{"compound": "CaSeO4", "space_group": "I41/a", "system": "at 300 K", "method": "DFT (r2SCAN)", "lattice component of thermal conductivity (κl) [W/(m K)]": 4.2, "lattice thermal conductivity κl in the absence of isotopic disorder [W/(m K)]": 4.3, "lattice thermal conductivity including grain-boundary scattering (100 nm grains) [W/(m K)]": 3.5, "phonon thermal diffusivity Dph [mm²/s]": 1.7, "CV per unit volume [MJ/(m³ K)]": 2.45, "Cv-weighted anharmonic phonon linewidth as % of frequency": 1.7}
{"compound": "AlCr3VS8", "space_group": "R3m", "system": "at 600 K", "method": "DFT (r2SCAN)", "lattice component of thermal conductivity (κl) [W/(m K)]": 3.9, "lattice thermal conductivity κl in the absence of isotopic disorder [W/(m K)]": 3.9, "lattice thermal conductivity including grain-boundary scattering (100 nm grains) [W/(m K)]": 2.6, "phonon thermal diffusivity Dph [mm²/s]": 1.8, "CV per unit volume [MJ/(m³ K)]": 2.19, "Cv-weighted anharmonic phonon linewidth as % of frequency": 2.0}